Simulation summary

Pb2CdSeTe2 (space group I4mm)
functional: PET-OMat-S (machine-learned potential)
volume of the conventional unit cell: 377.3 Å³
number of formula units Z: 2
volume per atom: 31.44 Å³

Ni4GaAl3 (space group P4/mmm)
functional: r2SCAN
volume of the conventional unit cell: 94.24 Å³
number of formula units Z: 1

Pb3SeTe2 (space group P-3m1)
functional: PET-MAD-S 1.6 (machine-learned potential)
volume of the conventional unit cell (6 atoms): 199.7 Å³

BeCd3S4 (space group I-42m)
functional: AM05
volume of the conventional unit cell: 348.6 Å³
number of formula units Z: 2

CsKSe6At2 (space group R3)
functional: PET-MAD-S 1.6 (machine-learned potential)
volume of the conventional unit cell (hexagonal axes): 1440 Å³
number of atoms in the cell: 30

B2 LiAu
functional: SevenNet-0 (machine-learned potential)
volume of the conventional unit cell: 30.86 Å³
number of formula units Z: 1

tetragonal perovskite SrSnO3
functional: PBE
volume of the conventional unit cell (Z = 4): 275.3 Å³

Mg2TiPt3 (space group P4/mmm)
functional: r2SCAN
volume of the conventional unit cell (Z = 1): 92.82 Å³

LuYO3 (space group P2/m)
functional: r2SCAN
volume of the conventional unit cell: 131.1 Å³
number of atoms in the cell: 10

TaNbN2 (space group P-6m2)
functional: PBEsol
volume of the conventional unit cell: 127.8 Å³
number of formula units Z: 3

MoPd2 (space group Immm)
functional: LDA
volume of the conventional unit cell (6 atoms): 85.16 Å³

monoclinic Cu2SnS3
functional: r²SCAN+D3
volume of the conventional unit cell (Z = 4): 471.1 Å³